First-principles data

## ZrFePd2 in I4/mmm, tetragonal
GGA-PBEsol results
remark: another spin order may be lower
net moment per formula unit: 2.34 μB

## AuGeSe3 in P2_1/c, monoclinic
r²SCAN+rVV10 results
net magnetic moment: 0.00 μB per formula unit

## InO(NO3) in Pcca, orthorhombic
r²SCAN+rVV10 results
magnetic moment per formula unit: 0.00 μB

## Pt3InO6 in Cmmm, orthorhombic
r²SCAN results
total magnetic moment: 0.00 μB per formula unit